Calculated properties

Ni2Zn2Ge (#164) | PBEsol+DMFT | electronic specific-heat coefficient γ 5.785 mJ/(mol K²)
ZrTiZn4 (F-43m), +2.25% biaxial strain in the (001) plane | PBEsol+DMFT | electronic specific-heat coefficient γ 39.888 mJ/(mol K²)
titanium monosilicide (TiSi) (#198) | PBEsol+DMFT | electronic specific-heat coefficient γ 5.538 mJ/(mol K²)
VS2 (P63mc) | PBEsol+DMFT | electronic specific-heat coefficient γ 10.257 mJ/(mol K²)
TiZnBi (I4/mmm) | PBEsol+DMFT | electronic specific-heat coefficient γ 7.641 mJ/(mol K²)
HfV3C4 (#221) | PBEsol+DMFT | electronic specific-heat coefficient γ 11.640 mJ/(mol K²)
Ta5VCN2 (P3m1) | PBEsol+DMFT | electronic specific-heat coefficient γ 11.484 mJ/(mol K²)
Fe2C (I4/mcm), at 8 GPa | PBEsol+DMFT | electronic specific-heat coefficient γ 31.17 mJ/(mol K²)
Mg2ZnNi (P4/mmm) | PBEsol+DMFT | electronic specific-heat coefficient γ 4.004 mJ/(mol K²)
infinite-layer SrCuO2 (#123), +0.75% uniaxial strain along [100] | PBEsol+DMFT | electronic specific-heat coefficient γ 2.708 mJ/(mol K²)
Sc4FeZnAlGa (#160) | PBEsol+DMFT | electronic specific-heat coefficient γ 13.104 mJ/(mol K²)
CrTi2HfN4 (Cm) | PBEsol+DMFT | electronic specific-heat coefficient γ 12.688 mJ/(mol K²)
ZrNbTiN3 (#182) | PBEsol+DMFT | electronic specific-heat coefficient γ 9.444 mJ/(mol K²)
Hf3TiNi6 (#38) | PBEsol+DMFT | electronic specific-heat coefficient γ 13.00 mJ/(mol K²)
ZrNi2B2 (I4/mmm) | PBEsol+DMFT | electronic specific-heat coefficient γ 7.740 mJ/(mol K²)
HfTiWC2 (#160) | PBEsol+DMFT | electronic specific-heat coefficient γ 3.935 mJ/(mol K²)
NiSiP2 (#115) | PBEsol+DMFT | electronic specific-heat coefficient γ 4.796 mJ/(mol K²)
ScCoZn (#74) | PBEsol+DMFT | electronic specific-heat coefficient γ 5.535 mJ/(mol K²)
CrAlB (#10) | PBEsol+DMFT | electronic specific-heat coefficient γ 5.304 mJ/(mol K²)
Pt6Ni5Si(010) surface (#65), 11.5 Å film | PBEsol+DMFT | electronic specific-heat coefficient γ 102.85 mJ/(mol K²)
BaRu2SiP (I4mm) | PBEsol+DMFT | electronic specific-heat coefficient γ 4.670 mJ/(mol K²)
CoCuSn (#107), at 8 GPa | PBEsol+DMFT | electronic specific-heat coefficient γ 18.900 mJ/(mol K²)
Zr2Ti2C3 (#166) | PBEsol+DMFT | electronic specific-heat coefficient γ 12.404 mJ/(mol K²)
W2Mo2Si7Ge (I4mm) | PBEsol+DMFT | electronic specific-heat coefficient γ 2.32 mJ/(mol K²)
Zr2NbMoN4 (#25) | PBEsol+DMFT | electronic specific-heat coefficient γ 11.664 mJ/(mol K²)
PtPdNi2 (#166) | PBEsol+DMFT | electronic specific-heat coefficient γ 47.52 mJ/(mol K²)
PrNi5 (P6/mmm), +2.4% biaxial strain in the (0001) plane | PBEsol+DMFT | electronic specific-heat coefficient γ 38.268 mJ/(mol K²) [lab value: unstrained PrNi5 (hexagonal, P6/mmm): Sommerfeld coefficient = 40.02 mJ/(mol K²)]
bcc chromium (Cr) | PBEsol+DMFT | electronic specific-heat coefficient γ 1.921 mJ/(mol K²) [lab value: Sommerfeld coefficient = 1.4 mJ/(mol K²) (bcc)]
SrFe2Se4 (I4/m), +1.6% biaxial strain in the (001) plane | PBEsol+DMFT | electronic specific-heat coefficient γ 32.221 mJ/(mol K²)
NiAuSn (#216) | PBEsol+DMFT | electronic specific-heat coefficient γ 8.481 mJ/(mol K²)
Fe2RuIr8 (#12) | PBEsol+DMFT (remark: not the ground state) | electronic specific-heat coefficient γ 48.06 mJ/(mol K²)
CaRu2Ga3(110) surface (#63), 6.0 Å film | PBEsol+DMFT | electronic specific-heat coefficient γ 9.216 mJ/(mol K²)